Computed values

Task: estimate the r²SCAN result for TlSnF3 in R3c.
Answer: cell volume (hexagonal axes) 615.9 Å³ and number of formula units Z 6

Q: What does r²SCAN give for Zn2Ge3O8 in P4_332?
A: The cell volume V is 554.8 Å³, the number of atoms in the cell is 52 and the volume per atom is 10.67 Å³.

Q: What does SevenNet-0 (machine-learned potential) give for Sc3Pd2Ni in P-3m1?
A: The unit cell volume is 209.6 Å³ and the number of atoms in the cell is 12.

Q: What does HSE06+D3 give for C34H16 in P2_1/c?
A: The conventional cell volume (100 atoms) is 932.9 Å³.